RhSn2 (space group I4/mcm) was studied in r2SCAN, where its volume of the unit cell (Z = 4) equals 236.6 Å³ and its volume per atom equals 19.72 Å³.
Within PBE, ZnHgSTe (space group R3m) is found to have a unit cell volume (hexagonal axes) of 337.7 Å³ and a number of formula units Z of 3.